Computed values

La2EuPt3Pb3 (Amm2, orthorhombic) by r2SCAN → plasma frequency 2.00 eV, square root of the mean-square Fermi velocity 2.89 ×10⁵ m/s, product of electrical resistivity ρ and carrier mean free path λ 38.9 ×10⁻¹⁶ Ω m², minimum plasma frequency 1.67 eV, ωp,max 2.37 eV, product of bulk resistivity and mean free path (ρ0λ) along the optimal axis 29.0 ×10⁻¹⁶ Ω m²
Sc5Sb4Se (Immm, orthorhombic) by r2SCAN → bulk modulus K 73 GPa
SrLaON (Pbcm) by HSE06 → computed direct band gap 2.07 eV, computed Eg (with SOC) 2.04 eV
RhPtGe2 (Pmc2_1, orthorhombic) by r2SCAN → computed Eg (with SOC) 0.00 eV
LiCu3MnSe4 (P-43m), Fe substituting for Mn, 1 in 4 by PBEsol+DMFT → largest paramagnetic-state d-shell local moment at long times 3.830 μB, max. instantaneous d moment 3.966 μB
Ag2RhSiSe5 (P21/m) by r2SCAN+rVV10 → volume per atom 23.4 Å^3/atom
Sr2AsCl (R-3m, rhombohedral) by AM05 → bulk modulus K 32 GPa
BaAu2GaAl (I-4m2, tetragonal) by r2SCAN → volume per atom 23.2 Å^3/atom